Pb2Sn3HgTe6 (Cm) by DFT (PBEsol) -> lowest ω$_{opt}$(Γ) (< 0 if imaginary) 20.94 cm^-1
yttrium zirconium telluride Y$_{2}$ZrTe$_{4}$ (C2/m) by r2SCAN+rVV10 -> colour parameter L* 62, color coordinate a* 3, b* (CIELAB color) -3, CIELAB chroma C* 4
MgCdSi2P4 (I-4) by DFT (r2SCAN) -> r2SCAN-BTE κ$_{l}$ ∥ a at 300 K 13.95 W/mK, lattice thermal cond. κ$_{latt}$ ∥ b (T = 300 K, r2SCAN, Boltzmann eq.) 13.95 W/mK, phonon thermal conductivity along the c axis at 300 K from r2SCAN Boltzmann transport calculations 12.63 W/mK, MFP below which phonons contribute 50% of κ$_{lat}$ at 300 K (r²SCAN, BTE) 284.4 nm, isotopically pure average lattice thermal conductivity at 300 K (r2SCAN, BTE) 13.87 W/mK, four-phonon contribution to the total scattering rate of heat-carrying phonons at 300 K (BTE, r2SCAN) 7.4 %
Ba$_{2}$Mg$_{14}$Pt$_{8}$Cu$_{21}$ intermetallic (R-3m) by DFT (r2SCAN) -> ΔH$_{f}$ -0.34 eV atom⁻¹
ordered Hf$_{0.5}$Zr$_{0.5}$Au$_{2}$ (P4/mmm) by DFT (r2SCAN) -> Hf 5d orbital occupancy per atom 3.2, Hf 5d-band center vs. E$_{F}$ (occupied states) -3.54 eV, Zr 4d orbital occupancy per atom 3.1, Zr 4d-band center vs. E$_{F}$ (occupied states) -3.06 eV, Au 5d orbital occupancy per atom 9.5, Au 5d-band center vs. E$_{F}$ (occupied states) -5.66 eV
V$_{3}$W$_{4}$ intermetallic (R-3) by PET-OMAD-S (machine-learned potential) -> shear modulus (VRH average) 74.49 GPa, Young's modulus (Voigt–Reuss–Hill average) 202.8 GPa, elastic stiffness coefficient c$_{11}$ 339.3 GPa, elastic stiffness coefficient c$_{12}$ 191.8 GPa, elastic stiffness coefficient c$_{13}$ 199.4 GPa, elastic stiffness coefficient c$_{33}$ 334.2 GPa
ScMg$_{2}$Pt$_{9}$ intermetallic (P4/mmm) by DFT (r2SCAN) -> average Sc Bader charge 1.71 e, average Mg Bader charge 1.66 e, average Pt Bader charge -0.56 e
hafnium zirconium nitride Hf$_{4}$Zr$_{3}$N$_{8}$ (C2/m) by DFT (r2SCAN) -> calculated electronic band gap E$_{g}$ with SOC included 0.00 eV
barium scandium vanadium oxide BaScV$_{2}$O$_{8}$ (P-3m1) by DFT (r2SCAN) -> optical absorption per unit volume of a small spherical particle in water between 400 and 700 nm 1.6 μm²/μm³, optical absorption per unit volume of a small spherical particle in water between 700 and 1350 nm 1.4 μm²/μm³
rubidium yttrium indium sulfide RbY$_{2}$InS$_{4}$ (P-6m2) by PET-OMAD-S (machine-learned potential) -> lowest ω$_{opt}$(Γ) (< 0 if imaginary) 42.32 cm^-1
cobalt nickel palladium silicide Co$_{2}$NiPdSi$_{4}$ (P1), m/n superlattice, m = 1, n = 1 by DFT (r2SCAN) -> D(E) averaged from about 0.4 eV below to about 0.4 eV above E$_{F}$ 0.351 states/eV per atom
sodium palladium hydride Na$_{2}$PdH$_{6}$ (Fm-3m), uniaxial strain ε = +2% along [001] by DFT (PBEsol) -> lowest ω$_{opt}$(Γ) (< 0 if imaginary) 137.2 cm^-1, average high-frequency dielectric constant 3.612, directionally averaged long-wavelength refractive index 1.901, linear birefringence (e-ray index minus o-ray index) -0.003